First-principles data

| formula | symmetry | method | remark | result |
|---|---|---|---|---|
| tetragonal Sc₄Pt₃Zn | No. 123 | SG4 | - | unit cell volume 139.7 Å³; number of formula units Z 1 |
| BaCu2GaAl2 | Cmcm | r2SCAN | - | conventional cell volume (24 atoms) 454.8 Å³ |
| rhombohedral SrHfP₂ | No. 166 | r2SCAN+rVV10 | - | unit cell volume (hexagonal axes, Z = 3) 270.0 Å³ |
| C15 LaRu₂ | No. 227 | BLYP | - | unit cell volume 485.0 Å³; number of formula units Z 8 |
| tetragonal Li₂CdI₄ | No. 121 | r2SCAN+rVV10 | - | cell volume (14 atoms) 499.9 Å³ |
| tetragonal Li₃NiH₃ | No. 123 | r2SCAN | - | unit-cell volume 58.31 Å³; number of atoms in the cell 7 |
| monoclinic ordered GeS₀.₂₅Se₀.₅Te₀.₂₅ | No. 6 | r2SCAN+rVV10 | - | unit cell volume 193.7 Å³; number of atoms in the cell 8 |
| tetragonal BaSrIrH₅ | No. 129 | r2SCAN | - | unit cell volume (16 atoms) 239.5 Å³ |
| La3Pt3InGaSn | Pm | PET-OMAD-S (machine-learned potential) | - | unit-cell volume 202.7 Å³; number of atoms in the cell 9 |
| Li2Ta5Ru3Ir3Al2Sn3 | C2 | r2SCAN | - | unit-cell volume 593.6 Å³; number of atoms in the cell 36; volume per atom 16.49 Å³ |
| rhombohedral SrZr₃O₆ | No. 155 | PBEsol | - | volume of the unit cell (hexagonal axes, 30 atoms) 389.7 Å³; volume per atom 12.99 Å³ |
| KZnAs | P63/mmc | LDA | - | volume of the conventional unit cell (Z = 2) 145.2 Å³; volume per atom 24.20 Å³ |
| tetragonal TaSi₅C₆ | No. 115 | r2SCAN | - | conventional cell volume 131.9 Å³; number of atoms in the cell 12 |
| trigonal HgZnSeTe | No. 156 | PBE | - | volume of the unit cell 119.9 Å³; number of formula units Z 1 |
| Fe3Ir5CoNi | Pm | PBEsol | - | unit cell volume (Z = 1) 123.8 Å³ |
| BaAgIn2Ge | Imm2 | PBEsol | - | unit cell volume 253.3 Å³; number of atoms in the cell 10; volume per atom 25.33 Å³ |
| orthorhombic In₄NSb₃ | No. 38 | LDA | - | cell volume (16 atoms) 447.8 Å³ |
| trigonal Ti₃SSe₃Te₂ | No. 156 | rVV10 | - | cell volume (Z = 1) 216.1 Å³ |
| monoclinic GaAlO₃ | No. 4 | PET-MAD-S 1.6 (machine-learned potential) | - | unit cell volume (Z = 2) 137.6 Å³ |
| orthorhombic ordered K₀.₅Na₀.₅Al₀.₅Ga₀.₅Te₂ | No. 23 | PBEsol | - | unit cell volume 471.2 Å³; number of atoms in the cell 16 |
| monoclinic YScGe₂ | No. 6 | SevenNet-0 (machine-learned potential) | - | volume of the unit cell 84.78 Å³; number of atoms in the cell 4 |
| Mg2Sc2Co | I4/mmm | r2SCAN | doubtful | volume of the unit cell (Z = 2) 202.5 Å³ |
| tetragonal Mo₇Au | No. 123 | r2SCAN | - | cell volume V 127.0 Å³; number of atoms in the cell 8; volume per atom 15.88 Å³ |
| In2Ga2AlAs2Sb3 | Cm | r2SCAN | - | conventional cell volume 572.3 Å³; number of formula units Z 2; volume per atom 28.62 Å³ |
| Co2Pd2Pt | P4/mmm | r2SCAN | - | unit cell volume 135.9 Å³; number of formula units Z 2 |
| orthorhombic Zn₄STe₃ | No. 25 | PBEsol | - | conventional cell volume 204.2 Å³; number of formula units Z 1 |
| cubic Sr₂ZrPdO₆ | No. 225 | HSE06 | - | unit cell volume (40 atoms) 515.9 Å³ |
| Li6TeO6 | R-3 | r2SCAN | - | conventional cell volume (hexagonal axes, Z = 3) 342.4 Å³ |
| monoclinic MnCoPdAu₆ | No. 8 | PBEsol | - | unit cell volume 283.2 Å³; number of formula units Z 2 |
| cubic TiAuZn₂ | No. 225 | rSCAN | - | volume of the unit cell 241.9 Å³; number of atoms in the cell 16 |
| cubic ordered Sn₀.₈₇₅Ge₀.₁₂₅ | No. 215 | PBE+D3(BJ) | - | unit-cell volume (8 atoms) 273.3 Å³; volume per atom 34.16 Å³ |
| Pb3GeS3Se | R3m | r2SCAN | - | unit cell volume (hexagonal axes) 615.2 Å³; number of atoms in the cell 24 |